Calculations on HfO2: polar orthorhombic HfO2 with 1 N, 1 Ti and 1 H added, and 1 Hf and 2 O removed, in charge state +2, structure 6aff81 with PBEsol yield an energy from the start of -0.54 eV.

With PBEsol, we obtain for Si: silicon with 1 C, 1 F and 1 H added, and 2 Si removed, structure 7af615 an energy from the start of -1.69 eV.